Simulation summary

r²SCAN+rVV10 gives GeS2 (Ibam) (at 300 K) a lattice thermal conductivity κ<sub>L</sub> of an individual 100 nm crystallite along the a axis of 0.71 W/m·K, an intragranular κ<sub>lat</sub> along the b axis (grain size 100 nm) of 0.95 W/m·K and a lattice thermal conductivity along the c axis within a single 100 nm grain of 14 W/m·K. r2SCAN gives D022 titanium trialuminide (at 600 K) (remark: metallic, and in good metals electrons carry most of the heat; by r2SCAN, their part is 77 W/(m K) at 300 K; the lattice part leaves out scattering by electrons, so may be too high) an a-axis lattice thermal conductivity of 21 W/m·K, a κ<sub>L</sub>,b of 21 W/m·K and a κ<sub>ph</sub> ∥ c of 9.5 W/m·K.